Simulation summary

compound & symmetry & case & method & remark & heat of formation [eV per atom] \\
\hline
Zn2PbTe4 & I-42m & - & r2SCAN+D3(BJ) & doubtful: it includes the strain energy of another functional's geometry & -0.3 \\
monoclinic CeSr2I6 & C2/m & - & r2SCAN+rVV10 & - & -1.8 \\
triclinic C18H22NiO14 & P-1 & - & r2SCAN+rVV10 & - & -0.6 \\
rhombohedral NbTa4C5 & R-3m & - & r²SCAN & - & -0.7 \\
LuNixCr1−xO3 (x = 0.5) & Pnma & disordered solid solution & r2SCAN+U & - & -2.8 \\
monoclinic TiHfSe4 & C2/m & - & r2SCAN+rVV10 & - & -1.4 \\
AgYPo2 & R-3m & - & HSE & doubtful: it includes the strain energy of another functional's geometry & -0.8 \\
Sc3ZrRu & C2/m & - & r²SCAN & - & -0.3 \\
orthorhombic RhRuV6 & Cmmm & - & r²SCAN & - & -0.3 \\
tetragonal AgNaC2 & P4/mmm & - & PET-MAD-S 1.6 (machine-learned potential) & - & 0.3 \\
orthorhombic Ti2PoO6 & Pbcn & - & HSE & - & -2.4 \\
NpPt3 & P63/mmc & - & GGA-PBEsol & - & -0.5 \\
monoclinic PtSc3Ge3 & C2/m & - & r²SCAN & - & -1.0 \\
orthorhombic TlCs2As3P4 & Pnma & - & r2SCAN+rVV10 & - & -0.3 \\
orthorhombic IrUCsO6 & Imma & - & r²SCAN & - & -2.2 \\
cubic Hg3B2H8Te2 & I213 & - & r2SCAN+rVV10 & - & 0.0 \\